Calculated properties

When hexagonal La2O3 in P-3m1 (-1% uniaxial strain along [1-100]) is calculated with r2SCAN, the lowest Γ-point phonon frequency excluding acoustic modes (imaginary reported as negative) is 102.5 cm-1, the average lattice thermal conductivity at 300 K is 4.050 W m⁻¹ K⁻¹, the 300 K lattice thermal conductivity (LTC) transverse to the c axis is 4.154 W m⁻¹ K⁻¹, the c-axis κ_lat at 300 K is 3.842 W m⁻¹ K⁻¹ and the orientation-averaged phonon thermal conductivity at 300 K for isotopically pure material is 4.051 W m⁻¹ K⁻¹.
When CdMg2N2 in I4/mmm is calculated with PET-OMat-S (machine-learned potential), the lowest Γ-point phonon frequency excluding acoustic modes (imaginary reported as negative) is 103.3 cm-1.
When Ag8SF6 in R-3 is calculated with PET-MAD-S 1.6 (machine-learned potential), the lowest Γ-point phonon frequency excluding acoustic modes (imaginary reported as negative) is 14.53 cm-1.
When ZrNi6Al in P4/mmm (-3% biaxial strain in the (110) plane) is calculated with MACE-MPA-0 (machine-learned potential), the lowest Γ-point phonon frequency excluding acoustic modes (imaginary reported as negative) is 124.3 cm-1.
We ran HSE06 on IrNb in Cmmm and found that its lowest Γ-point phonon frequency excluding acoustic modes (imaginary reported as negative) is 98.50 cm-1.
We ran r2SCAN on Ga3InPSb3 in P3m1 (using the InGa3PAs3 cell parameters) and found that its lowest Γ-point phonon frequency excluding acoustic modes (imaginary reported as negative) is -26.42 cm-1.
We ran MACE-MPA-0 (machine-learned potential) on Pt3La4O8 in I4/mmm and found that its lowest Γ-point phonon frequency excluding acoustic modes (imaginary reported as negative) is -168.2 cm-1.
We ran HSE06+D3(BJ) on VS2 in R-3m ((0001) in-plane biaxial strain of +0.8%) and found that its lowest Γ-point phonon frequency excluding acoustic modes (imaginary reported as negative) is 237.7 cm-1.
We ran HSE06 on ScAl4N5 in I4/m and found that its lowest Γ-point phonon frequency excluding acoustic modes (imaginary reported as negative) is 298.0 cm-1.
We ran PBEsol on SrCu4P2 in R-3m and found that its lowest Γ-point phonon frequency excluding acoustic modes (imaginary reported as negative) is 83.90 cm-1.
We ran r2SCAN on Zr5W in C2/m and found that its lowest Γ-point phonon frequency excluding acoustic modes (imaginary reported as negative) is -40.96 cm-1.
We ran SevenNet-0 (machine-learned potential) on RuGdNaH6 in F-43m and found that its lowest Γ-point phonon frequency excluding acoustic modes (imaginary reported as negative) is 109.9 cm-1.
When MoNbSi4 in C2/m is calculated with HSE06, the lowest Γ-point phonon frequency excluding acoustic modes (imaginary reported as negative) is 202.7 cm-1.
We ran PET-OMat-S (machine-learned potential) on NbLaO4 in I41/amd and found that its lowest Γ-point phonon frequency excluding acoustic modes (imaginary reported as negative) is 92.70 cm-1.
When SrAu2AlSn in Imm2 is calculated with PET-OMat-S (machine-learned potential), the lowest Γ-point phonon frequency excluding acoustic modes (imaginary reported as negative) is 44.24 cm-1.
When CuLuO2 in R-3m (+2% (10-10) biaxial strain, out-of-plane dimension fixed) is calculated with PBEsol, the lowest Γ-point phonon frequency excluding acoustic modes (imaginary reported as negative) is 108.5 cm-1.